Simulation summary

r²SCAN gives Au substituting for Cd in Cd2ZnSe3 (space group Imm2) (1 in 10) a substitution energy of 2.5 eV.

PET-OMat-S (machine-learned potential) predicts that linzhiite (FeSi2) (ε_biax = -0.8% in the (001) plane) has a strain energy E_s of 1.911 meV/atom and an average of the two in-plane principal stresses (tension taken as positive) of -3.114 GPa.

r²SCAN gives trigonal CrCuS2 (space group P3m1) an E_form of -0.7 eV/atom.

r²SCAN gives monoclinic NiPt3W (space group C2/c) a separation of the closest pair of atoms of 2.677 Å.

HSE06 + SOC gives holes in La3SbS6 (space group Cmc21) a maximum power factor divided by relaxation time at room temperature of 9.0 ×10¹⁰ W/(m K² s), a maximum power factor divided by relaxation time at 600 K of 11 ×10¹⁰ W/(m K² s) and a maximum power factor divided by relaxation time at 900 K of 12 ×10¹⁰ W/(m K² s).

r²SCAN predicts that Zr2CoNi (space group P-1) has an average volume of zirconium atoms by Bader partitioning of 14.8 Å³, an average volume of cobalt atoms by Bader partitioning of 17.7 Å³ and an average volume of nickel atoms by Bader partitioning of 17.4 Å³.

r2SCAN+rVV10 with HSE06 band edges predicts that an orthorhombic CuSe2 (101)/tetragonal PbF4 (001) Schottky contact (remark: this method failed a lab check: a barrier's change between two metals on one substrate) has a Schottky barrier to the conduction band of -0.00851 eV and a Schottky barrier to the valence band of 3.76 eV.

HSE06+D3 gives a 2D form of monoclinic ordered GaSe0.5S0.5 (space group Cm) (1L) a calculated E_g (direct) of 3.149 eV.

r²SCAN predicts that Sr12Au5N2 (space group C2/m) has a Sr-4d N(E_F) per eV per Sr atom of 0.36, an Au-5d N(E_F) per eV per Au atom of 0.018 and a N-2p N(E_F) per eV per N atom of 0.16.

DD-RSH-CAM gives diamond cubic Si (space group Fd-3m) a calculated band gap of 1.1 eV. Experiment gives Si (Fd-3m) a band gap of 1.12 eV (diamond structure).

r²SCAN gives hexagonal AgAlSc (space group P-6m2) a Sc-3d N(E_F) per eV per Sc atom of 1.16, an Ag-4d N(E_F) per eV per Ag atom of 0.075 and an Al-3p N(E_F) per eV per Al atom of 0.37.

r2SCAN+rVV10 gives orthorhombic AlTe (space group Fmm2) (remark: elastically unstable) an elastic modulus c44 of -4.6 GPa, an elastic modulus c55 of 28.5 GPa and an elastic modulus c66 of 13.0 GPa.